First-principles data

Compound, Symmetry, Method, Result
WZ InP, -, DFT (PBEsol), unit cell volume (Z = 2) 101.1 Å³
BCT-ZnO, -, DFT (r2SCAN), volume of the conventional unit cell 98.75 Å³; number of atoms in the cell 8
SnPdNb2, Immm, r2SCAN+rVV10, cell volume 139.8 Å³; number of atoms in the cell 8
ordered Ge0.25Si0.75, P-4m2, vdW-DF-cx, unit cell volume (4 atoms) 85.21 Å³